- orthorhombic NbW2 (Cmme, #67): PET-OMat-S (machine-learned potential) volume of the conventional unit cell (12 atoms) 201.7 Å³, volume per atom 16.81 Å³
- orthorhombic CaNb2O4 (Pnma, #62): r2SCAN meta-GGA volume of the conventional unit cell 319.8 Å³, number of formula units Z 4
- tetragonal YScZr6Cu4 (I4mm, #107): DFT (PBEsol) volume of the conventional unit cell (24 atoms) 460.8 Å³, volume per atom 19.20 Å³
- monoclinic Ba2CaCdC4O12 (Pm, #6): SevenNet-l3i5+D3(BJ) (machine-learned potential) unit cell volume (20 atoms) 268.7 Å³
- orthorhombic Ca2FeO3 (Immm, #71): HSE06 hybrid DFT (remark: doubtful) volume of the conventional unit cell (12 atoms) 156.4 Å³
- tetragonal Li2CuBN2 (P42/mnm, #136): r2SCAN meta-GGA unit-cell volume 116.2 Å³, number of atoms in the cell 12
- tetragonal YFe2GeSi (I4mm, #107): HSE12s (remark: doubtful: the cell isn't fully relaxed) volume of the unit cell (10 atoms) 176.4 Å³
- rhombohedral SnPb4CGe4 (R3m, #160): PET-OMAD-S (machine-learned potential) unit cell volume (hexagonal axes) 848.5 Å³, number of formula units Z 3, volume per atom 28.28 Å³
- rhombohedral Ni6Al5In4 (R3, #146): DFT (PBE) volume of the conventional unit cell (hexagonal axes) 712.5 Å³, number of formula units Z 3
- monoclinic ZrS3 (P21/m, #11): PET-OMat-S+D3(BJ) (machine-learned potential) cell volume (Z = 2) 161.2 Å³
- L21 Pd2TiSn: r²SCAN+D3 unit cell volume (Z = 4) 259.8 Å³
- monoclinic ordered Y2S0.5Se2.5 (C2/m, #12): DFT (PBEsol) unit cell volume 541.9 Å³, number of atoms in the cell 20, volume per atom 27.10 Å³
- trigonal CsK2Cl3 (P-3m1, #164): DFT (PBEsol) unit cell volume 201.7 Å³, number of atoms in the cell 6
- tetragonal TbAgCr2O8 (I-4m2, #119): r2SCAN meta-GGA volume of the conventional unit cell (24 atoms) 322.1 Å³, volume per atom 13.42 Å³
- orthorhombic LaFe2Si3 (Cmcm, #63): r2SCAN meta-GGA unit cell volume (Z = 4) 368.2 Å³
- orthorhombic Zn3(BO3)2 (Pnnm, #58): r2SCAN meta-GGA cell volume V (22 atoms) 208.3 Å³
- VCr7 (Pm-3): SevenNet-0 (machine-learned potential) volume of the conventional unit cell 96.08 Å³, number of atoms in the cell 8
- VIr3 (Pm-3m): r2SCAN meta-GGA volume of the conventional unit cell 55.57 Å³, number of atoms in the cell 4, volume per atom 13.89 Å³
- cubic Ta3Ru (Pm-3n, #223): HSE06 hybrid DFT unit-cell volume (8 atoms) 134.6 Å³
- orthorhombic Ni5In (Cmmm, #65): PET-OMat-S (machine-learned potential) unit cell volume 146.5 Å³, number of formula units Z 2
- tetragonal LaLu3Pa4O16 (P-4m2, #115): HSE06 hybrid DFT unit cell volume (Z = 1) 307.4 Å³, volume per atom 12.81 Å³
- rhombohedral Pb2HfSnO6 (R3, #146): r2SCAN meta-GGA unit cell volume (hexagonal axes, 30 atoms) 523.6 Å³
- hexagonal Ta4C3Si (P63/mmc, #194): r2SCAN meta-GGA volume of the unit cell 198.2 Å³, number of atoms in the cell 16, volume per atom 12.39 Å³
- orthorhombic CsReN2S (Pbcm, #57): r2SCAN meta-GGA unit-cell volume 519.2 Å³, number of formula units Z 4
- Heusler Cu2HfAl: r2SCAN meta-GGA cell volume 233.8 Å³, number of atoms in the cell 16
- Ni2Co7 (Immm): EAM (force field) unit-cell volume (18 atoms) 199.9 Å³
- BeO (P42/mnm): r2SCAN meta-GGA unit cell volume 56.88 Å³, number of atoms in the cell 8
- LiMgGa2 (F-43m): r²SCAN+rVV10 cell volume 275.4 Å³, number of formula units Z 4
- monoclinic CsFeScTe3 (P21/m, #11): r²SCAN+rVV10 volume of the conventional unit cell (12 atoms) 412.6 Å³
- B1 ScN: DFT (PBEsol) unit cell volume 89.03 Å³, number of atoms in the cell 8
- monoclinic Co15IrPt56 (Cm, #8): r2SCAN meta-GGA conventional cell volume 2104 Å³, number of formula units Z 2
- orthorhombic SrAgZn2Sn (Imm2, #44): PET-MAD-S 1.6 (machine-learned potential) volume of the unit cell 226.9 Å³, number of atoms in the cell 10, volume per atom 22.69 Å³